Computed values

r²SCAN+rVV10 run on ordered CaMg0.5Zn0.5Bi2 (space group I-4m2, #119) finished: Ca 3d partial density of states at the Fermi level per eV per Ca atom = 0.21, Zn 3d partial density of states at the Fermi level per eV per Zn atom = 0.001, Bi 6s partial density of states at the Fermi level per eV per Bi atom = 0.011, Bi 6p partial density of states at the Fermi level per eV per Bi atom = 0.25
r2SCAN run on CoCr2Se3S (space group Cm, #8) finished: energy separation to the next valence band of the same spin = 0.00 eV